Compound & Symmetry & Functional & Result \\
\hline
rhombohedral Pd$_3$ZnSb$_8$ & R$\bar{3}$, rhombohedral & r²SCAN & unit cell volume (hexagonal axes, Z = 3) 850.0 Å³ \\
cubic Zr$_3$TiAg$_4$In$_4$ & P$\bar{4}$3m, cubic & SG4 & cell volume V 259.6 Å³; number of formula units Z 1 \\